Within r2SCAN meta-GGA, CaB2ZrS3O3 (P1, #1) is found to have a calculated density of 3.218 g/cm^3, a mean NN distance of 1.677 Å, a cell parameter a of 5.083 Å, a cell length b of 5.413 Å, a unit-cell edge length c of 6.772 Å and a ⟨d⟩ from the Ca site to its 12 NNs of 2.957 Å.
Within r2SCAN meta-GGA, Ti6Be2C7 (R-3m, #166) is found to have a volume of 9.5 Å^3/atom.
YAcCo4B4 (P4/mmm, #123) was studied in r2SCAN meta-GGA, where its per-atom electron population of the occupied Co(3d) states equals 7.8, its occupied Co 3d band center relative to the Fermi level equals -2.38 eV, its per-atom electron population of the occupied B(2p) states equals 2.5 and its occupied B 2p band center relative to the Fermi level equals -3.49 eV.
CsGaHP3O10 (P2/c, #13) was studied in r2SCAN meta-GGA, where its effective hole mass 4° away from the [101] direction equals 2.8 m_0, its effective mass of holes in the b direction equals 3.4 m_0 and its effective hole mass 15° away from the [10−1] direction equals 3.9 m_0.
Within HSE06 hybrid DFT, CsRbAg2Cd2Se4 (P-4m2) (1 + 1 superlattice) is found to have a volume of 29.0 Å^3/atom.
Rb4Pu3SbTe8 (R-3m, #166) was studied in r2SCAN+rVV10, where its energy above the hull (EAH) equals 0.0 meV per atom, its atomization energy per atom equals 3.57 eV atom⁻¹, its calculated density equals 6.02 g/cm^3 and its ΔEf with SOC equals -1.221 eV atom⁻¹.
Within r2SCAN meta-GGA, Sr2CuAu4Zn3 (P-4m2, #115) is found to have a real dielectric function ε1(633 nm) of -13 and an imaginary dielectric function ε2(633 nm) of 14.
Within r2SCAN+SOC, holes in Sr3WN4 (Pmn21) is found to have a thermopower S with 1e+18 carriers/cm³ at 900 K of 804 μV K⁻¹, a thermopower S with 1e+19 carriers/cm³ at 900 K of 605 μV K⁻¹, a thermopower S with 1e+20 carriers/cm³ at 900 K of 408 μV K⁻¹ and a thermopower S with 1e+21 carriers/cm³ at 900 K of 221 μV K⁻¹.
ordered AlP0.5As0.5 (P-4m2, #115) (-2.4% uniaxial strain along [001]) was studied in PET-MAD-S 1.6 (machine-learned potential), where its volume equals 21.5 Å^3/atom.
TiNiPd (C2/m) was studied in r2SCAN meta-GGA, where its interband part of Im ε(ω) at a photon energy of 0.5 eV equals 61, its interband part of Im ε(ω) at a photon energy of 0.75 eV equals 34, its interband part of Im ε(ω) at a photon energy of 1 eV equals 25, its interband part of Im ε(ω) at a photon energy of 1.25 eV equals 17, its interband part of Im ε(ω) at a photon energy of 1.5 eV equals 16 and its interband part of Im ε(ω) at a photon energy of 2 eV equals 22.
Within r2SCAN+rVV10, RbRaNbS4 (P21/m, #11) is found to have a theoretical minimum direct band gap with spin-orbit coupling of 2.66 eV.
Zn2VN3 (Cmc21, #36) was studied in r2SCAN meta-GGA, where its energy above the hull (EAH) equals 0.0 meV per atom, its atomization energy per atom equals 4.26 eV atom⁻¹ and its calculated density equals 5.40 g/cm^3.